Li6SeO6 in R-3
functional: DFT (r2SCAN)
d_NN(Se–O): 1.82 angstrom
d_NN(Li–O): 1.93 angstrom

PuMg₂CrH₈ in P3̄m1
functional: DFT (r2SCAN)
d_NN(Cr–H): 1.67 angstrom
d_NN(Mg–H): 1.95 angstrom
d_NN(Pu–H): 2.40 angstrom